DFT results

* UPaLi2O6 (R-3): DFT-r2SCAN density-of-states mass of conduction electrons 5.3 m0, effective conduction band density of states (300 K) 3.1e+20 per cm³, energy offset of the next same-spin conduction band 0.01 eV, opposite-spin CB edge relative to the overall CB minimum 0.10 eV, density of states effective mass of holes 31 m0, effective density of states for holes at T = 300 K 4.4e+21 per cm³
* VMg2Se4F (P63/mmc): r2SCAN+rVV10 enthalpy of formation -1.32 eV/atom